We ran DFT-r2SCAN on Mg3Cu5 (Cmmm) and found that its mean Bader basin volume V_Bader of Mg is 5.6 Å^3 and its mean Bader basin volume V_Bader of Cu is 19.1 Å^3. We ran DFT-r2SCAN on L10 FeNi and found that its mean Bader basin volume V_Bader of Fe is 10.7 Å^3 and its mean Bader basin volume V_Bader of Ni is 11.7 Å^3. We ran DFT-r2SCAN on Sr4Rh2Zn3 (C2/m) and found that its mean Bader basin volume V_Bader of Sr is 26.4 Å^3, its mean Bader basin volume V_Bader of Rh is 28.5 Å^3 and its mean Bader basin volume V_Bader of Zn is 26.5 Å^3. We ran DFT-r2SCAN on TiWZn (P4/nmm) and found that its mean Bader basin volume V_Bader of Ti is 10.9 Å^3, its mean Bader basin volume V_Bader of W is 19.2 Å^3 and its mean Bader basin volume V_Bader of Zn is 16.9 Å^3. When LaAg5Al2 (Immm) is calculated with DFT-r2SCAN, the mean Bader basin volume V_Bader of La is 24.2 Å^3, the mean Bader basin volume V_Bader of Ag is 22.5 Å^3 and the mean Bader basin volume V_Bader of Al is 12.2 Å^3. When Rb2Tl4O7 (P-31m) is calculated with DFT-r2SCAN, the mean Bader basin volume V_Bader of Rb is 24.7 Å^3, the mean Bader basin volume V_Bader of Tl is 17.3 Å^3 and the mean Bader basin volume V_Bader of O is 15.1 Å^3. When CsGdTeSe (P6_3mc) is calculated with r2SCAN+rVV10, the mean Bader basin volume V_Bader of Cs is 38.7 Å^3, the mean Bader basin volume V_Bader of Gd is 18.5 Å^3, the mean Bader basin volume V_Bader of Te is 46.7 Å^3 and the mean Bader basin volume V_Bader of Se is 39.4 Å^3. When PaIBr (C2/m) is calculated with r2SCAN+rVV10, the mean Bader basin volume V_Bader of Pa is 25.1 Å^3, the mean Bader basin volume V_Bader of I is 38.0 Å^3 and the mean Bader basin volume V_Bader of Br is 30.4 Å^3. We ran DFT-r2SCAN on GaAl4 (R-3m) and found that its mean Bader basin volume V_Bader of Ga is 18.3 Å^3 and its mean Bader basin volume V_Bader of Al is 15.6 Å^3. We ran DFT-r2SCAN on FeNi14Al (Amm2) and found that its mean Bader basin volume V_Bader of Fe is 11.0 Å^3, its mean Bader basin volume V_Bader of Ni is 11.1 Å^3 and its mean Bader basin volume V_Bader of Al is 4.9 Å^3. When C7H10OS4Si (P-1) is calculated with r2SCAN+rVV10, the mean Bader basin volume V_Bader of H is 6.7 Å^3, the mean Bader basin volume V_Bader of Si is 4.5 Å^3, the mean Bader basin volume V_Bader of C is 11.7 Å^3, the mean Bader basin volume V_Bader of O is 18.0 Å^3 and the mean Bader basin volume V_Bader of S is 25.4 Å^3. We ran r2SCAN+rVV10 on Rb3Ca2PbBr9 (P-3m1) and found that its mean Bader basin volume V_Bader of Rb is 34.7 Å^3, its mean Bader basin volume V_Bader of Ca is 13.1 Å^3, its mean Bader basin volume V_Bader of Pb is 23.4 Å^3 and its mean Bader basin volume V_Bader of Br is 44.5 Å^3.